DFT results

r2SCAN+U run on rhombohedral AlCr2VO6 [R3] finished: 50 K vibrational entropy = 2 J/(mol K), 100 K vibrational entropy = 16 J/(mol K), 200 K vibrational entropy = 71 J/(mol K), 298 K vibrational entropy = 131 J/(mol K), 600 K vibrational entropy = 274 J/(mol K), 1000 K vibrational entropy = 393 J/(mol K)
r²SCAN run on zinc blödite (Na2Zn(SO4)2·4H2O) finished: 50 K vibrational entropy = 30 J/(mol K), 100 K vibrational entropy = 108 J/(mol K), 200 K vibrational entropy = 260 J/(mol K), 298 K vibrational entropy = 382 J/(mol K), 600 K vibrational entropy = 670 J/(mol K), 1000 K vibrational entropy = 925 J/(mol K)
r2SCAN+rVV10 run on triclinic PdSe2Br6 [P-1] finished: 50 K vibrational entropy = 92.7 J/(mol K), 100 K vibrational entropy = 192.6 J/(mol K), 200 K vibrational entropy = 324.9 J/(mol K), 298 K vibrational entropy = 409.5 J/(mol K), 600 K vibrational entropy = 563.4 J/(mol K), 1000 K vibrational entropy = 676.8 J/(mol K)
r²SCAN run on trigonal Ba3Sc2MoO9 [P-3m1] finished: 50 K vibrational entropy = 26 J/(mol K), 100 K vibrational entropy = 96 J/(mol K), 200 K vibrational entropy = 236 J/(mol K), 298 K vibrational entropy = 348 J/(mol K), 600 K vibrational entropy = 580 J/(mol K), 1000 K vibrational entropy = 764 J/(mol K)
r²SCAN run on NH4CsF2 [Pnma] finished: 50 K vibrational entropy = 28.0 J/(mol K), 100 K vibrational entropy = 65.6 J/(mol K), 200 K vibrational entropy = 122.4 J/(mol K), 298 K vibrational entropy = 162.4 J/(mol K), 600 K vibrational entropy = 247.2 J/(mol K), 1000 K vibrational entropy = 321.6 J/(mol K)
r²SCAN run on orthorhombic AgCd2GaS4 [Pmn21] finished: 50 K vibrational entropy = 50.4 J/(mol K), 100 K vibrational entropy = 113.6 J/(mol K), 200 K vibrational entropy = 213.6 J/(mol K), 298 K vibrational entropy = 284.0 J/(mol K), 600 K vibrational entropy = 416.8 J/(mol K), 1000 K vibrational entropy = 517.6 J/(mol K)
r²SCAN run on K2Se2O7 [C2/c] finished: 50 K vibrational entropy = 40 J/(mol K), 100 K vibrational entropy = 104 J/(mol K), 200 K vibrational entropy = 209 J/(mol K), 298 K vibrational entropy = 287 J/(mol K), 600 K vibrational entropy = 450 J/(mol K), 1000 K vibrational entropy = 582 J/(mol K)
r²SCAN run on Na2PdF4 [P21/c] finished: 50 K vibrational entropy = 16.1 J/(mol K), 100 K vibrational entropy = 54.6 J/(mol K), 200 K vibrational entropy = 129.5 J/(mol K), 298 K vibrational entropy = 186.2 J/(mol K), 600 K vibrational entropy = 299.6 J/(mol K), 1000 K vibrational entropy = 386.4 J/(mol K)
r²SCAN run on cubic Ba2CaSeO6 [Fm-3m] finished: 50 K vibrational entropy = 15 J/(mol K), 100 K vibrational entropy = 58 J/(mol K), 200 K vibrational entropy = 145 J/(mol K), 298 K vibrational entropy = 217 J/(mol K), 600 K vibrational entropy = 369 J/(mol K), 1000 K vibrational entropy = 491 J/(mol K)
r2SCAN+U run on rhombohedral BiCr3(BO3)4 [R32] finished: 50 K vibrational entropy = 14 J/(mol K), 100 K vibrational entropy = 58 J/(mol K), 200 K vibrational entropy = 170 J/(mol K), 298 K vibrational entropy = 278 J/(mol K), 600 K vibrational entropy = 536 J/(mol K), 1000 K vibrational entropy = 762 J/(mol K)
r²SCAN run on NbNi3 [Pmmn] finished: 50 K vibrational entropy = 5.6 J/(mol K), 100 K vibrational entropy = 29.2 J/(mol K), 200 K vibrational entropy = 78.8 J/(mol K), 298 K vibrational entropy = 114.4 J/(mol K), 600 K vibrational entropy = 181.2 J/(mol K), 1000 K vibrational entropy = 231.6 J/(mol K)
r²SCAN run on Lu3Ga5O12 garnet finished: 50 K vibrational entropy = 24 J/(mol K), 100 K vibrational entropy = 92 J/(mol K), 200 K vibrational entropy = 248 J/(mol K), 298 K vibrational entropy = 384 J/(mol K), 600 K vibrational entropy = 682 J/(mol K), 1000 K vibrational entropy = 924 J/(mol K)
r²SCAN run on rhombohedral Sr2NH [R-3m] finished: 50 K vibrational entropy = 9.6 J/(mol K), 100 K vibrational entropy = 32.0 J/(mol K), 200 K vibrational entropy = 70.8 J/(mol K), 298 K vibrational entropy = 100.8 J/(mol K), 600 K vibrational entropy = 162.4 J/(mol K), 1000 K vibrational entropy = 211.6 J/(mol K)
r2SCAN+rVV10 run on rhombohedral As2Te2S [R-3m] finished: 50 K vibrational entropy = 36.0 J/(mol K), 100 K vibrational entropy = 89.0 J/(mol K), 200 K vibrational entropy = 163.0 J/(mol K), 298 K vibrational entropy = 210.5 J/(mol K), 600 K vibrational entropy = 296.0 J/(mol K), 1000 K vibrational entropy = 359.5 J/(mol K)
r²SCAN run on rhombohedral TlClO3 [R3m] finished: 50 K vibrational entropy = 37.0 J/(mol K), 100 K vibrational entropy = 77.0 J/(mol K), 200 K vibrational entropy = 128.0 J/(mol K), 298 K vibrational entropy = 163.0 J/(mol K), 600 K vibrational entropy = 236.5 J/(mol K), 1000 K vibrational entropy = 296.0 J/(mol K); vs experiment: TlClO3 (phase not stated): standard entropy = 169 J/(mol K) (298 K)
r2SCAN+U run on monoclinic NaFe(SeO4)2 [C2/m] finished: 50 K vibrational entropy = 22 J/(mol K), 100 K vibrational entropy = 71 J/(mol K), 200 K vibrational entropy = 169 J/(mol K), 298 K vibrational entropy = 250 J/(mol K), 600 K vibrational entropy = 424 J/(mol K), 1000 K vibrational entropy = 566 J/(mol K)
r2SCAN+rVV10 run on rhombohedral FrK2Au3Bi2 [R-3m] finished: 50 K vibrational entropy = 131.2 J/(mol K), 100 K vibrational entropy = 241.6 J/(mol K), 200 K vibrational entropy = 372.0 J/(mol K), 298 K vibrational entropy = 449.6 J/(mol K), 600 K vibrational entropy = 588.0 J/(mol K), 1000 K vibrational entropy = 690.4 J/(mol K)
r²SCAN run on monoclinic Pd7Se2 [P21/c] finished: 50 K vibrational entropy = 55.8 J/(mol K), 100 K vibrational entropy = 150.3 J/(mol K), 200 K vibrational entropy = 283.5 J/(mol K), 298 K vibrational entropy = 369.0 J/(mol K), 600 K vibrational entropy = 522.9 J/(mol K), 1000 K vibrational entropy = 637.2 J/(mol K)
r2SCAN+rVV10 run on CsHoCdTe3 [Cmcm] finished: 50 K vibrational entropy = 64.8 J/(mol K), 100 K vibrational entropy = 142.2 J/(mol K), 200 K vibrational entropy = 237.6 J/(mol K), 298 K vibrational entropy = 295.8 J/(mol K), 600 K vibrational entropy = 399.0 J/(mol K), 1000 K vibrational entropy = 475.2 J/(mol K)
r²SCAN run on monoclinic Cu2HfTeSeS [C2/m] finished: 50 K vibrational entropy = 28.2 J/(mol K), 100 K vibrational entropy = 81.6 J/(mol K), 200 K vibrational entropy = 163.8 J/(mol K), 298 K vibrational entropy = 219.0 J/(mol K), 600 K vibrational entropy = 320.4 J/(mol K), 1000 K vibrational entropy = 396.0 J/(mol K)
r²SCAN run on Al(OH)3 [P212121] finished: 50 K vibrational entropy = 0.7 J/(mol K), 100 K vibrational entropy = 7.0 J/(mol K), 200 K vibrational entropy = 31.5 J/(mol K), 298 K vibrational entropy = 58.8 J/(mol K), 600 K vibrational entropy = 131.6 J/(mol K), 1000 K vibrational entropy = 199.5 J/(mol K); vs experiment: Al(OH)3 (gibbsite, P21/c): standard entropy = 68.44 J/(mol K) (298 K)
r²SCAN run on La2Pd2AsPO2 [P4mm] finished: 50 K vibrational entropy = 32.8 J/(mol K), 100 K vibrational entropy = 92.0 J/(mol K), 200 K vibrational entropy = 189.6 J/(mol K), 298 K vibrational entropy = 259.2 J/(mol K), 600 K vibrational entropy = 392.0 J/(mol K), 1000 K vibrational entropy = 492.0 J/(mol K)
r²SCAN run on tetragonal CoGa3 [P42/mnm] finished: 50 K vibrational entropy = 18.0 J/(mol K), 100 K vibrational entropy = 51.2 J/(mol K), 200 K vibrational entropy = 104.0 J/(mol K), 298 K vibrational entropy = 140.4 J/(mol K), 600 K vibrational entropy = 207.6 J/(mol K), 1000 K vibrational entropy = 258.0 J/(mol K)
r2SCAN+rVV10 run on Sn(NH2)2F2 [C2/m] finished: 50 K vibrational entropy = 11.7 J/(mol K), 100 K vibrational entropy = 36.0 J/(mol K), 200 K vibrational entropy = 83.7 J/(mol K), 298 K vibrational entropy = 124.2 J/(mol K), 600 K vibrational entropy = 222.3 J/(mol K), 1000 K vibrational entropy = 310.5 J/(mol K)